DFT results

C16H24CoN6O12 in P-1, no. 2 / DFT-HSE06 / theoretical bandgap energy 3.8 eV